Calculated properties

Crystal	Space group	Method	R at λ = 450 nm [%]	R at λ = 550 nm [%]	R at λ = 633 nm [%]	R at λ = 650 nm [%]
Ti2NbAs2	P4/mbm	DFT-r2SCAN	46	50	52	52